Computed values

Crystal & Space group & System & Theory & Result & experimental value \\
\hline
WZnBa$_2$O$_6$ & Fm-3m & (110) slab, 2 O termination above Ba$_2$ZnWO$_2$, from the bulk band edges & HSE06 & surface ionization energy 7.09 eV & - \\
CaIrO3-type MgGeO$_3$ & - & - & r²SCAN & bulk over shear modulus 2.49; longitudinal sound speed 7.41 km/s; transverse sound speed 3.79 km/s; mean sound speed 4.25 km/s; Debye temperature 605 K; minimum lattice thermal conductivity 1.9 W/(m K) & MgGeO3 (ilmenite structure, R-3): longitudinal speed of sound 7.97 km/s (polycrystal), transverse speed of sound 4.21 km/s (polycrystal) \\